At the PET-MAD-S 1.6 (machine-learned potential) level, C2RhY [Amm2] (-2% uniaxial strain along [010]) shows a lowest zone-center optical phonon frequency (negative if imaginary) of 168.3 cm^-1.
According to r2SCAN meta-GGA, ZrTiCoPd [P4mm] has an imaginary part of the dielectric constant due to interband transitions at 3 eV of 16 and an imaginary part of the dielectric constant due to interband transitions at 5 eV of 11.